DFT results

Compound  Space group  Theory  Result
InGaPAs  R3m, No. 160  DFT-LDA  unit cell volume (hexagonal axes) 281.6 Å³; number of formula units Z 3
Nb₈AgPd₃  C2/m, No. 12  r²SCAN+SOC  unit cell volume (Z = 2) 406.9 Å³
orthorhombic langbeinite-type K₂Cd₂(SO₄)₃  -  r²SCAN  unit cell volume (76 atoms) 1070 Å³; volume per atom 14.08 Å³
Ba₃FeTaNbO₉  P3m1, No. 156  HSE  unit cell volume 206.5 Å³; number of formula units Z 1
ordered HgGe₀.₅Si₀.₅P₂  I4̄, No. 82  DFT-LDA  unit cell volume 337.4 Å³; number of atoms in the cell 16
C4H10N2O4  P212121  r²SCAN+D3(BJ)-ATM  unit cell volume 622.2 Å³; number of formula units Z 4; volume per atom 7.778 Å³
BaTe₄O₉  C2/c, No. 15  r²SCAN+D4  unit cell volume 1874 Å³; number of formula units Z 8; volume per atom 16.73 Å³
KOsO₃  Fd3̄m, No. 227  r²SCAN  unit cell volume 1111 Å³; number of formula units Z 16; volume per atom 13.89 Å³
ordered Hf₀.₅Zr₀.₅Se₀.₅S₂.₅  Pm, No. 6  optB86b-vdW  unit cell volume 169.1 Å³; number of atoms in the cell 8; volume per atom 21.14 Å³
Ti₄IrRh₃Sb₄  P4̄3m, No. 215  PET-OMAD-S (machine-learned potential)  unit cell volume 224.6 Å³; number of atoms in the cell 12
LaRh  Cmcm, No. 63  vdW-DF3-opt2  unit cell volume 185.3 Å³; number of atoms in the cell 8
TaFePd6  P4/mmm  r²SCAN  unit cell volume 118.4 Å³; number of formula units Z 1
LuVO₃  Pnma, No. 62  PET-OMat-S (machine-learned potential)  unit cell volume 224.9 Å³; number of atoms in the cell 20
PuIrH₃  P1̄, No. 2  r²SCAN  unit cell volume 217.0 Å³; number of atoms in the cell 20
CaZnSiO₄·H₂O  Cc, No. 9  r²SCAN+rVV10  unit cell volume 422.4 Å³; number of atoms in the cell 40; volume per atom 10.56 Å³
RbMn2F6  R-3m  r²SCAN+U  unit cell volume (hexagonal axes) 875.9 Å³; number of formula units Z 6; volume per atom 16.22 Å³
YAlGe  P6̄2m, No. 189  GGA-PBEsol  unit cell volume (Z = 3) 178.3 Å³
Mo₂AlRh  Pmm2, No. 25  GGA-PBEsol  unit cell volume 58.40 Å³; number of formula units Z 1
TlCo2PtO6  P312  r²SCAN  unit cell volume 144.0 Å³; number of formula units Z 1
LuB₁₂  Fm3̄m, No. 225  DFT-LDA  unit cell volume (52 atoms) 397.6 Å³
NaAgO₂  C2/m, No. 12  MACE-MPA-0 (machine-learned potential)  unit cell volume 109.7 Å³; number of formula units Z 2
CsCl-type PdIn  -  SevenNet-l3i5 (machine-learned potential)  unit cell volume 36.23 Å³; number of atoms in the cell 2; volume per atom 18.12 Å³
SiCl₄  I4̄3m, No. 217  PET-OMat-S+D3(BJ) (machine-learned potential)  unit cell volume 335.0 Å³; number of formula units Z 2; volume per atom 33.50 Å³
Ca3Cu3Ga6Sn2Si  C2  GGA-PBEsol  unit cell volume 575.3 Å³; number of atoms in the cell 30
GaSbNAs  Pmn2₁, No. 31  GGA-PBEsol  unit cell volume 155.7 Å³; number of formula units Z 2
TiV₃In₂C₂  P3m1, No. 156  SevenNet-0 (machine-learned potential)  unit cell volume (8 atoms) 110.4 Å³
alpha-PbO2-type GeO₂  Pbcn, No. 60  r²SCAN  unit cell volume (Z = 4) 109.5 Å³
In₂MnTi₂S₆  C2/m, No. 12  GGA-PBEsol  unit cell volume (Z = 2) 435.7 Å³; volume per atom 19.80 Å³
diamond cubic Si  Fd-3m  GGA-PBE  unit cell volume (8 atoms) 163.5 Å³; volume per atom 20.43 Å³
Ba₂AgHfS₅  Cmc2₁, No. 36  r²SCAN+rVV10  unit cell volume 896.0 Å³; number of formula units Z 4
Hf2Ni9Ge  R3m  r²SCAN  unit cell volume (hexagonal axes) 442.8 Å³; number of atoms in the cell 36
ScGa3O6  Cm  r²SCAN  unit cell volume 222.8 Å³; number of atoms in the cell 20; volume per atom 11.14 Å³